Measured properties

- ScB2 (AlB2 type, P6/mmm, 3 atoms per cell, 298 K): unit-cell volume (measured) 30.16 Å³